compound  symmetry  system  theory  remark  result
Sc2In4O9  P-3c1  n-type conduction  r²SCAN + SOC  -  Seebeck coefficient at 600 K (doping 1e+18 per cm³) -440 μV/K; Seebeck coefficient at 600 K (doping 1e+19 per cm³) -248 μV/K; Seebeck coefficient at 600 K (doping 1e+20 per cm³) -92 μV/K
AgBiMo2O8  I-4m2  holes in the valence band  HSE06 + SOC  -  Seebeck coefficient at 600 K (doping 1e+18 per cm³) 739 μV/K; Seebeck coefficient at 600 K (doping 1e+19 per cm³) 540 μV/K; Seebeck coefficient at 600 K (doping 1e+20 per cm³) 342 μV/K; Seebeck coefficient at 600 K (doping 1e+21 per cm³) 146 μV/K
AgPtAsS2  Cmc21  n-type conduction  r²SCAN + SOC  The undoped crystal's own electrons and holes change the coefficient by 10 μV/K or more up to 10¹⁸ per cm³ at 300 K, up to 10¹⁹ at 600 K and up to 10²⁰ at 900 K, and the second set's often at heavier doping and lower temperature too. Those values hang on the gap, and on giving electrons and holes the same relaxation time. r2SCAN usually makes a gap too narrow. HSE06 gives these bands a gap of 0.69 eV  Seebeck coefficient at 600 K (doping 1e+18 per cm³) -127 μV/K; Seebeck coefficient at 600 K (doping 1e+19 per cm³) -265 μV/K; Seebeck coefficient at 600 K (doping 1e+20 per cm³) -215 μV/K; Seebeck coefficient at 600 K (doping 1e+21 per cm³) -97 μV/K
K4Ru(NO2)6  R-3  holes  r²SCAN + SOC  The holes are so heavy that they may hop rather than move in bands, which the calculation assumes  Seebeck coefficient at 600 K (doping 1e+18 per cm³) 790 μV/K; Seebeck coefficient at 600 K (doping 1e+19 per cm³) 592 μV/K; Seebeck coefficient at 600 K (doping 1e+20 per cm³) 394 μV/K; Seebeck coefficient at 600 K (doping 1e+21 per cm³) 198 μV/K